Calculated properties

Task: estimate the r²SCAN with HSE06 band edges result for F on O's site in BaIn2O4 (P21/m) (site 2e at 0.04 0.25 0.69, in the growth that favours it most).
Answer: defect formation energy at the valence band maximum (q = +1) -2.01 eV, defect formation energy at the valence band maximum (q = 0) 1.66 eV and defect formation energy at the valence band maximum (q = -1) 5.38 eV

Task: estimate the r2SCAN result for BaPb (Cmcm).
Answer: net magnetization 0.00 Bohr magnetons per atom

Task: estimate the r2SCAN result for LaCO3F (P-62m, no. 189).
Answer: largest electro-optic tensor element rij 2.60 pm/V, max. electro-optic FOM (n³r) 13.3 pm/V and maximum electro-optic figure of merit n³r/ε (ε along the field) 1.05 pm/V

Q: What does HSE06 + spin-orbit coupling give for p-type carriers in ordered GeTe0.75Se0.25 (R3m, no. 160)?
A: The peak thermoelectric power factor per relaxation time at 300 K is 20 ×10¹⁰ W/(m K² s), the peak thermoelectric power factor per relaxation time at 600 K is 54 ×10¹⁰ W/(m K² s) and the peak thermoelectric power factor per relaxation time at 900 K is 86 ×10¹⁰ W/(m K² s).

Task: estimate the r2SCAN result for Ag2Mg15Ba2 (R-3m, no. 166).
Answer: CIE L* 90, CIELAB a* 0.00, b* value 2 and C*ab 2

Task: estimate the r²SCAN + spin-orbit coupling result for electrons in the conduction band of Bi2ZnBa2 (Ibam, no. 72) (remark: The undoped crystal's own electrons and holes change the coefficient by 10 μV/K or more up to 10²⁰ per cm³ at 300 K, up to 10²⁰ at 600 K and up to 10²¹ at 900 K, and the second set's often at heavier doping and lower temperature too. Those values, of which some even have their sign reversed, hang on the overlap, and on giving electrons and holes the same relaxation time. r2SCAN can close a real gap. HSE06 gives these bands no gap).
Answer: thermoelectric power at 600 K and a carrier density of 1e+18 cm⁻³ 19 μV K⁻¹, thermoelectric power at 600 K and a carrier density of 1e+19 cm⁻³ 15 μV K⁻¹, thermoelectric power at 600 K and a carrier density of 1e+20 cm⁻³ -27 μV K⁻¹ and thermoelectric power at 600 K and a carrier density of 1e+21 cm⁻³ -78 μV K⁻¹

Q: What does r2SCAN give for Mg3TeO6 (R-3, no. 148)?
A: The formation energy per atom is -2.34 eV/atom.

Task: estimate the r²SCAN shifted to the HSE06 gap result for WZn2CaN4 (Pmn2_1, no. 31).
Answer: real part of the refractive index for E ∥ a at 589 nm 2.49, refractive index for 589 nm light polarised parallel to the b-axis 2.50 and nc(589 nm) 2.51

Task: estimate the HSE06 + spin-orbit coupling result for TaZn2LaBa2O8 (P4/mmm, no. 123).
Answer: intrinsic Seebeck coefficient at 600 K -308 μV K⁻¹ and intrinsic Seebeck coefficient at 900 K -197 μV K⁻¹

Task: estimate the vdW-DF3-opt2 result for Al2Ga2NP3 (C2, no. 5).
Answer: CBM effective mass 0.20 m₀

Task: estimate the rMS-RPBEl result for Cs2PoBr2Cl4 (I4/mmm, no. 139).
Answer: formation energy per atom -1.30 eV/atom

Q: What does HSE06 give for the Ni3Nb (0001) surface (R-3m, no. 166) (6.4 Å film)?
A: The workfunction is 4.88 eV.